Simulation summary

Ba-site Na in cubic BaMoO3 (with 25% sodium) was studied in OFR2, where its density of states within about 0.4 eV of the Fermi energy equals 0.351 states/eV per atom.

Within r²SCAN + spin-orbit coupling, electrons in the conduction band of Ca5ZnO6 [No. 12] is found to have a thermoelectric power (TEP) at 900 K with doping of 1e+18 per cubic centimetre of -536 μV K⁻¹, a thermoelectric power (TEP) at 900 K with doping of 1e+19 per cubic centimetre of -340 μV K⁻¹ and a thermoelectric power (TEP) at 900 K with doping of 1e+20 per cubic centimetre of -165 μV K⁻¹.

Within DFT-LDA, InBAs2 [P3m1] is found to have a density of states within about 0.2 eV of the Fermi energy of 0.148 states/eV per atom.

Within r²SCAN+rVV10 with HSE06 band edges, H at an interstitial site in Sn2P2Se6 [No. 14] (optimal growth conditions for forming the defect) (remark: further charges may be stable) is found to have a defect formation energy ΔHD,q (q = +1, EF = EV) of 0.53 eV and a defect formation energy ΔHD,q (q = -1, EF = EV) of 2.44 eV.

Within r²SCAN+rVV10, NbVTe3 [No. 156] is found to have a formation enthalpy of -0.50 eV/atom.

FePd2Pt5 [No. 139] was studied in r2SCAN meta-GGA, where its optical absorption per unit volume of a small spherical particle in water between 400 and 700 nm equals 11 μm²/μm³ and its optical absorption per unit volume of a small spherical particle in water between 700 and 1350 nm equals 2.3 μm²/μm³.

Sr2Mg3InSn4 [P-4m2] was studied in r2SCAN meta-GGA, where its unscreened Drude plasma frequency ħω_p equals 4.36 eV, its unscreened plasma energy (minimum over polarisation directions) equals 0.47 eV, its lowest plasmon frequency equals 11.55 eV, its solar-weighted absorptance of an optically thick sample equals 44 %, its daylight transmission at 10 nm thickness equals 18 % and its hyperbolic bandwidth equals 0.78 eV.

Within PBEsol + spin-orbit coupling, TaW3 [No. 10] is found to have a temperature coefficient of resistivity at 300 K of 0.37 % per K, a volume resistivity at 77 K of 0.62 micro-ohm cm, a 300 K resistivity of a 8 nm line along the most conductive of the three axes of 12 micro-ohm cm, a current-weighted electron mean free path at 300 K of 27 nm, a Drude relaxation time at 300 K of 27 fs and a Wiedemann–Franz estimate of κe at T = 300 K of 160 W m-1 K-1.

Within r2SCAN meta-GGA, La2Rh4CuGa3 [No. 115] is found to have an ε2^inter(3 eV) of 15 and an ε2^inter(5 eV) of 5.4.

Ba3Pt2 [No. 164] was studied in r2SCAN meta-GGA, where its reflection dip wavelength λ_dip equals 620 nm and its R at the reflectance dip equals 22 %.

CaLa2Ir [R3m] (at 2 GPa) was studied in r2SCAN meta-GGA, where its lowest zone-center optical phonon frequency (negative if imaginary) equals 57.46 cm^-1.

Within r2SCAN meta-GGA, CdAsP [No. 24] is found to have a ρ of 5.06 g/cc, a formation energy with respect to competing phases of 30 meV per atom and a cohesive energy of the solid of 2.59 eV/atom.

Mo (uniaxial strain ∥ [001]: +1.2%) was studied in HSE06 hybrid DFT, where its density of states within about 0.2 eV of the Fermi energy equals 0.428 states/eV per atom and its mean magnitude of the group velocity on the Fermi surface equals 10.07 10⁵ m/s.

Within r²SCAN with HSE06 band edges, a F vacancy in trigonal K2GeF6 is found to have a transition level ε(+/0) measured from the VBM of 5.66 eV, a transition level ε(+/0) measured down from the CBM of 3.08 eV, a transition level ε(0/−) measured from the VBM of 6.21 eV and a transition level ε(0/−) measured down from the CBM of 2.53 eV.

HfNiCuSi2 [I-4m2] was studied in PBEsol + spin-orbit coupling, where its ħω_ph at 50% of cumulative ρ(77 K) equals 14 meV.

Within DFT (PBEsol), Cd4HgZnSe6 [P3m1] is found to have a lowest zone-center optical phonon frequency (negative if imaginary) of 18.14 cm^-1.